When PtV2Te3 (R-3c, no. 167) is calculated with r2SCAN+rVV10, the crystallographic density D_x is 8.50 g/cc, the decomposition energy ΔE_d (compound minus competing phases) is 161 meV/atom, the cohesive energy (E_coh) is 4.33 eV atom⁻¹ and the total density of states (TDOS) at E_F is 0.24 per eV per atom.

We ran MPB, on r2SCAN with the gap of HSE06 on PbTi3O7 (P21/m) and found that its min. wavelength for anomalous dispersion (negative β_2) in a waveguide is 644 nm.

When LiBaCu2P2 (P-3m1) is calculated with r2SCAN, the quadrupole asymmetry parameter for copper is 0.00, the absolute value of eQV_zz/h at the copper nucleus is 11.2 MHz, the highest pure quadrupole resonance frequency of copper is 5.59 MHz, the V_zz at the P nucleus is -0.63 ×10²¹ V/m² and the quadrupole asymmetry parameter for phosphorus is 0.00.

We ran r2SCAN on RbPt4O8 (R-3m, no. 166) and found that its DOS at E_F is 0.54 per eV per atom.

We ran r2SCAN on AuAgSn (Imm2, no. 44) and found that its formation energy from the elements is -0.04 eV atom⁻¹.

We ran r2SCAN on LaCaNi4In2 (P-6m2, no. 187) and found that its crystallographic density D_x is 6.711 g/cc, its average nearest-neighbor distance ⟨d_NN⟩ is 2.607 angstrom, its a-axis length is 4.403 angstrom, its lattice parameter c is 9.481 angstrom and its average distance from the Ca site to its 14 nearest neighbors is 3.263 angstrom.

When ordered Ta1.5Nb0.5S3 (P6_322, no. 182) is calculated with r2SCAN, the absolute value of eQV_zz/h at the sulfur nucleus is 3.53 MHz and the highest pure quadrupole resonance frequency of sulfur is 1.78 MHz.

When Sr2PdAgN (P4/mmm, no. 123) is calculated with r2SCAN, the average QTAIM charge of Sr is 1.38 e, the average QTAIM charge of Pd is -0.30 e, the average QTAIM charge of Ag is -1.04 e and the average QTAIM charge of N is -1.41 e.